DFT results

Crystal; Space group; Theory; Result
Na2PtO2; Immm; r²SCAN; "√⟨u_a²⟩ of Na at 298 K 0.112 Å; square root of the b-axis mean-square displacement of Na at 298 K 0.101 Å; √⟨u_c²⟩ of Na at 298 K 0.114 Å; √⟨u_a²⟩ of Pt at 298 K 0.063 Å; square root of the b-axis mean-square displacement of Pt at 298 K 0.082 Å; √⟨u_c²⟩ of Pt at 298 K 0.081 Å"
olivine-type NaEuGeO4; -; r²SCAN; "√⟨u_a²⟩ of Na at 298 K 0.118 Å; square root of the b-axis mean-square displacement of Na at 298 K 0.109 Å; √⟨u_c²⟩ of Na at 298 K 0.103 Å; √⟨u_a²⟩ of Eu at 298 K 0.071 Å; square root of the b-axis mean-square displacement of Eu at 298 K 0.074 Å; √⟨u_c²⟩ of Eu at 298 K 0.078 Å"
ZnMnTi2O6; R3; r2SCAN+U; "√⟨u_c²⟩ of O at 298 K 0.081 Å; u_rms,⊥c(O, 298 K) 0.074 Å"
Zr2Pd2GaBi; I-42d; r²SCAN; "√⟨u_c²⟩ of Bi at 298 K 0.073 Å; u_rms,⊥c(Bi, 298 K) 0.070 Å"
Ga2Al3O8; C2/m; r²SCAN; "√⟨u_a²⟩ of Ga at 298 K 0.057 Å; square root of the b-axis mean-square displacement of Ga at 298 K 0.064 Å; √⟨u_c²⟩ of Ga at 298 K 0.067 Å; √⟨u_a²⟩ of Al at 298 K 0.068 Å; square root of the b-axis mean-square displacement of Al at 298 K 0.060 Å; √⟨u_c²⟩ of Al at 298 K 0.059 Å"
ZnAlVO4; Imma; r2SCAN+U; "√⟨u_a²⟩ of Zn at 298 K 0.070 Å; square root of the b-axis mean-square displacement of Zn at 298 K 0.070 Å; √⟨u_c²⟩ of Zn at 298 K 0.068 Å; √⟨u_a²⟩ of Al at 298 K 0.058 Å; square root of the b-axis mean-square displacement of Al at 298 K 0.064 Å; √⟨u_c²⟩ of Al at 298 K 0.061 Å"
BaPdTeO6; P312; r²SCAN; "√⟨u_c²⟩ of Ba at 298 K 0.076 Å; u_rms,⊥c(Ba, 298 K) 0.099 Å; √⟨u_c²⟩ of Pd at 298 K 0.077 Å; u_rms,⊥c(Pd, 298 K) 0.062 Å; √⟨u_c²⟩ of Te at 298 K 0.076 Å; u_rms,⊥c(Te, 298 K) 0.063 Å"
Sc3CrO6; R-3; r2SCAN+U; "√⟨u_c²⟩ of Sc at 298 K 0.062 Å; u_rms,⊥c(Sc, 298 K) 0.059 Å; √⟨u_c²⟩ of Cr at 298 K 0.057 Å; u_rms,⊥c(Cr, 298 K) 0.054 Å; √⟨u_c²⟩ of O at 298 K 0.072 Å; u_rms,⊥c(O, 298 K) 0.068 Å"
W2O3(PO4)2; Pnma; r²SCAN; "√⟨u_a²⟩ of W at 298 K 0.071 Å; square root of the b-axis mean-square displacement of W at 298 K 0.061 Å; √⟨u_c²⟩ of W at 298 K 0.072 Å; √⟨u_a²⟩ of P at 298 K 0.075 Å; square root of the b-axis mean-square displacement of P at 298 K 0.065 Å; √⟨u_c²⟩ of P at 298 K 0.075 Å"
Y5Ge3; P63/mcm; r²SCAN; "√⟨u_c²⟩ of Y at 298 K 0.092 Å; u_rms,⊥c(Y, 298 K) 0.084 Å; √⟨u_c²⟩ of Ge at 298 K 0.105 Å; u_rms,⊥c(Ge, 298 K) 0.075 Å"
Tl2MnF5·H2O; Cmcm; r2SCAN+U+rVV10; "√⟨u_a²⟩ of O at 298 K 0.193 Å; square root of the b-axis mean-square displacement of O at 298 K 0.148 Å; √⟨u_c²⟩ of O at 298 K 0.145 Å; √⟨u_a²⟩ of H at 298 K 0.212 Å; square root of the b-axis mean-square displacement of H at 298 K 0.193 Å; √⟨u_c²⟩ of H at 298 K 0.173 Å"
CuMg2GaS4; I-42m; r²SCAN; "√⟨u_c²⟩ of Cu at 298 K 0.140 Å; u_rms,⊥c(Cu, 298 K) 0.127 Å; √⟨u_c²⟩ of Mg at 298 K 0.107 Å; u_rms,⊥c(Mg, 298 K) 0.108 Å; √⟨u_c²⟩ of Ga at 298 K 0.094 Å; u_rms,⊥c(Ga, 298 K) 0.096 Å"
AgAl3As2Se2; P-4m2; r²SCAN; "√⟨u_c²⟩ of Se at 298 K 0.103 Å; u_rms,⊥c(Se, 298 K) 0.115 Å"
CuAu-ordered In0.5Ga0.5Sb; -; r2SCAN+rVV10; "√⟨u_c²⟩ of In at 298 K 0.116 Å; u_rms,⊥c(In, 298 K) 0.120 Å; √⟨u_c²⟩ of Ga at 298 K 0.117 Å; u_rms,⊥c(Ga, 298 K) 0.115 Å; √⟨u_c²⟩ of Sb at 298 K 0.107 Å; u_rms,⊥c(Sb, 298 K) 0.108 Å"
HoPtSn; P-62m; r²SCAN; "√⟨u_c²⟩ of Ho at 298 K 0.078 Å; u_rms,⊥c(Ho, 298 K) 0.079 Å; √⟨u_c²⟩ of Pt at 298 K 0.090 Å; u_rms,⊥c(Pt, 298 K) 0.075 Å; √⟨u_c²⟩ of Sn at 298 K 0.074 Å; u_rms,⊥c(Sn, 298 K) 0.072 Å"
HgZn3S4; Pmn21; r²SCAN; "√⟨u_a²⟩ of S at 298 K 0.098 Å; square root of the b-axis mean-square displacement of S at 298 K 0.099 Å; √⟨u_c²⟩ of S at 298 K 0.097 Å"